Calculated properties

We ran r2SCAN+rVV10 on LaNiCu2 (P-1) and found that its cell volume is 134.2 Å³ and its number of formula units Z is 2.
When orthorhombic TaCr₂C (Cmmm) is calculated with PET-OMat-S (machine-learned potential), the cell volume (8 atoms) is 95.78 Å³.
When rhombohedral ZnSnO₃ (R32) is calculated with r²SCAN, the cell volume (hexagonal axes, 30 atoms) is 341.1 Å³.
When orthorhombic Li₂BeSi (Imm2) is calculated with r²SCAN, the cell volume is 95.06 Å³, the number of atoms in the cell is 8 and the volume per atom is 11.88 Å³.
When tetragonal SrRuAs (P4/nmm) is calculated with rVV10, the cell volume (6 atoms) is 152.6 Å³ and the volume per atom is 25.44 Å³.
When cubic Ca₃InO (Pm-3m) is calculated with r²SCAN, the cell volume (Z = 1) is 114.8 Å³.
When tetragonal Ca₂CuO₂Cl₂ (I4/mmm) is calculated with r²SCAN, the cell volume (Z = 2) is 225.7 Å³.
When Sn4Si3GeO16 (Imm2) is calculated with GGA-PBE, the cell volume is 504.3 Å³ and the number of atoms in the cell is 48.
We ran PET-OMAD-S+D3(BJ) (machine-learned potential) on monoclinic WMo₃S₆Se₂ (Cm) and found that its cell volume is 406.7 Å³ and its number of atoms in the cell is 24.
When Cs2ZrI6 (Fm-3m) is calculated with MS-B86bl, the cell volume is 1955 Å³ and the number of atoms in the cell is 36.
We ran MACE-MPA-0 (machine-learned potential) on Y2Ir2Cu (Immm) and found that its cell volume (Z = 2) is 199.3 Å³.
We ran r2SCAN+D3(BJ) on HfTi2Se6 (P-31c) and found that its cell volume is 412.7 Å³ and its number of atoms in the cell is 18.
When tetragonal TaMo₃ (P4/mmm) is calculated with GGA-PBEsol, the cell volume (Z = 1) is 63.39 Å³.
We ran r²SCAN on tetragonal VW (P4/nmm) and found that its cell volume (4 atoms) is 58.15 Å³ and its volume per atom is 14.54 Å³.
When tetragonal CaAu₆Ge₂ (P4/mmm) is calculated with r²SCAN, the cell volume is 172.6 Å³ and the number of formula units Z is 1.
When monoclinic Cs₂TlInI₄ (P2/m) is calculated with PET-OMat-S (machine-learned potential), the cell volume is 417.0 Å³, the number of formula units Z is 1 and the volume per atom is 52.12 Å³.
We ran LDA on cubic RbCaIrH₆ (F-43m) and found that its cell volume is 432.7 Å³, its number of atoms in the cell is 36 and its volume per atom is 12.02 Å³.
We ran r²SCAN on orthorhombic ThGeO (Cmcm) and found that its cell volume is 222.0 Å³ and its number of atoms in the cell is 12.
When Ca2HgSb (Amm2) is calculated with r2SCAN+rVV10, the cell volume (8 atoms) is 230.3 Å³.
We ran GGA-PBE on trigonal CaZn₂Sb₂ (P-3m1) and found that its cell volume is 130.3 Å³ and its number of atoms in the cell is 5.
We ran WC on monoclinic Zr₄CO (P2/m) and found that its cell volume is 97.77 Å³ and its number of formula units Z is 1.
When tetragonal H₃Si₂BO₄ (I4₁) is calculated with GGA-PBE, the cell volume (Z = 4) is 1131 Å³ and the volume per atom is 28.28 Å³.
When hexagonal NiCoPd₃Al (P-6m2) is calculated with r²SCAN, the cell volume (Z = 1) is 81.85 Å³.
When tetragonal LaScOs (P4/nmm) is calculated with MS-B86bl, the cell volume (Z = 2) is 140.5 Å³.
We ran r2SCAN+rVV10 on PtSe2O5 (C2/c) and found that its cell volume (Z = 4) is 462.1 Å³.
When monoclinic CoPd₂Ni (Cm) is calculated with EAM (force field), the cell volume is 105.1 Å³ and the number of atoms in the cell is 8.
When cubic NbWCrMn (F-43m) is calculated with r²SCAN, the cell volume is 222.1 Å³ and the number of formula units Z is 4.
We ran r²SCAN on tetragonal Li₂BaAs₂ (I4/mmm) and found that its cell volume (10 atoms) is 222.8 Å³.
When monoclinic PdIBr (P2₁/c) is calculated with r2SCAN+rVV10, the cell volume is 345.4 Å³, the number of atoms in the cell is 12 and the volume per atom is 28.78 Å³.
We ran r2SCAN-L on hexagonal Hf₂NbB₆ (P6/mmm) and found that its cell volume is 86.96 Å³, its number of atoms in the cell is 9 and its volume per atom is 9.662 Å³.
We ran r²SCAN on orthorhombic Li₂MnO₂ (Fdd2) and found that its cell volume (40 atoms) is 402.8 Å³.
When trigonal Ga₄Se₃S (P3m1) is calculated with LDA, the cell volume is 368.4 Å³ and the number of formula units Z is 2.